Calculated properties

Q: What does GGA-PBEsol give for orthorhombic BaBr2 (Pnma)?
A: The unit-cell volume (Z = 4) is 392.9 Å³ and the volume per atom is 32.74 Å³.

Q: What does BLYP give for FeIr2Rh2 (Cm) (remark: not the ground state)?
A: The unit-cell volume (Z = 2) is 146.1 Å³.

Q: What does r²SCAN give for FeCo2Si6 (Cmcm)?
A: The unit-cell volume is 453.2 Å³ and the number of formula units Z is 4.

Q: What does r²SCAN give for Y4MgPd (No. 216)?
A: The unit-cell volume (96 atoms) is 2681 Å³.

Q: What does r²SCAN give for MgHfS2 (No. 194)?
A: The unit-cell volume is 137.2 Å³ and the number of atoms in the cell is 8.

Q: What does GGA-PBE give for Al4Sb3As (No. 215)?
A: The unit-cell volume is 227.9 Å³ and the number of atoms in the cell is 8.

Task: estimate the DFT-LDA result for W (Im-3m).
Answer: unit-cell volume 30.87 Å³ and number of atoms in the cell 2

Task: estimate the TM result for Y2CN2O2 (No. 164).
Answer: unit-cell volume 97.16 Å³ and number of atoms in the cell 7

Q: What does GGA-PBEsol give for Ba2SrGa2AsP3 (No. 8)?
A: The unit-cell volume is 461.5 Å³ and the number of formula units Z is 2.

Task: estimate the r²SCAN result for Sr3Ge2O7 (I4/mmm).
Answer: unit-cell volume (Z = 2) 292.6 Å³ and volume per atom 12.19 Å³

Q: What does GGA-PBE give for WTiSi4 (No. 2)?
A: The unit-cell volume (6 atoms) is 83.66 Å³.

Q: What does HSE give for KScMnCl6 (No. 149)?
A: The unit-cell volume is 261.0 Å³ and the number of formula units Z is 1.

Task: estimate the r²SCAN+rVV10 result for Sr2RhSbO6 (P21/c).
Answer: unit-cell volume (20 atoms) 249.4 Å³

Task: estimate the SevenNet-0 (machine-learned potential) result for Ta2MoWN2 (No. 11).
Answer: unit-cell volume 151.4 Å³ and number of atoms in the cell 12

Q: What does GGA-PBEsol give for double perovskite Ba2MnWO6 (Fm-3m) (remark: not the ground state)?
A: The unit-cell volume is 538.3 Å³ and the number of atoms in the cell is 40.

Q: What does GGA-PBEsol give for YAuSe2 (No. 12)?
A: The unit-cell volume is 236.0 Å³ and the number of atoms in the cell is 8.

Task: estimate the GGA-PBEsol result for In3As2Sb (No. 157).
Answer: unit-cell volume (12 atoms) 363.4 Å³

Q: What does GFN1-xTB (tight binding) give for Sn2Si3Ge (No. 4)?
A: The unit-cell volume is 247.8 Å³ and the number of atoms in the cell is 12.

Q: What does rigid-ion Morse (force field) give for ScAlO3 (No. 221)?
A: The unit-cell volume is 49.78 Å³, the number of atoms in the cell is 5 and the volume per atom is 9.955 Å³.

Q: What does r²SCAN give for InGaCuO4 (R3m)?
A: The unit-cell volume (hexagonal axes, 21 atoms) is 242.3 Å³.

Task: estimate the r²SCAN result for TaNbPd4 (No. 12).
Answer: unit-cell volume 186.7 Å³ and number of atoms in the cell 12

Task: estimate the GGA-PBEsol result for YNi3Al4 (No. 229).
Answer: unit-cell volume 235.7 Å³ and number of atoms in the cell 16

Task: estimate the r²SCAN result for La2Mg3Sn2 (No. 12).
Answer: unit-cell volume 385.8 Å³, number of formula units Z 2 and volume per atom 27.56 Å³

Q: What does r²SCAN give for TaNbO5 (No. 107)?
A: The unit-cell volume is 263.4 Å³ and the number of atoms in the cell is 14.